Calculated properties

Formula; Symmetry; Functional; Remark; Magnetic moment [μB/formula unit]
Au4Ca5; No. 14; r2SCAN+rVV10; -; 0.00
Sc5SiN5; No. 123; r2SCAN meta-GGA; -; 0.00
SrSi7N10; No. 7; PBE0; -; 0.00
ErOF; P4/nmm; HSE06 hybrid DFT; other calculations of this phase find no net moment; 3.0
PuPbNa2F8; No. 47; r2SCAN meta-GGA; -; 4.00
Li3GeSb3Te7; No. 146; r2SCAN+rVV10; -; 0.00
Hf4S5; No. 8; r2SCAN+rVV10; -; 0.00
Sc3Hf3MnTe2; P-62m; DFT (PBEsol); -; 0.95
Hf3ON3; No. 217; r2SCAN meta-GGA; -; 0.00
VMnCoPd; Pmmm; r2SCAN meta-GGA; "doubtful; another spin order may be lower"; 2.80
Fe4Ni15Sn; P4/mmm; r2SCAN meta-GGA; the magnetic order is undecided; 22.26
ReWSe2Te2; No. 156; HSE06 hybrid DFT; another spin order may be lower; 1.00
RhSbO4; No. 13; r2SCAN meta-GGA; -; 0.00
Ba3NaO; No. 38; r2SCAN meta-GGA; the magnetic order is undecided; 0.63
CuIrCa; No. 74; r2SCAN meta-GGA; -; 0.31
CrMnAs2; Pmn21; optB86b-vdW; -; 2.97
TaRbF6; No. 216; DFT (PBE); -; 0.00
Ga11S16; No. 115; r2SCAN meta-GGA; -; 0.00
Li5Si3; No. 166; r2SCAN meta-GGA; -; 0.00
Ru2USi2; No. 139; r2SCAN meta-GGA; not the ground state; 2.32
NaCrF6; R-3; r2SCAN+U; the magnetic order is undecided; 1.00
Ac4O3I4; No. 25; rev-vdW-DF2; -; 0.00
ZnBaSbF; No. 129; r2SCAN meta-GGA; -; 0.00
PtCu2CsCl8; No. 148; r2SCAN+rVV10; -; 1.00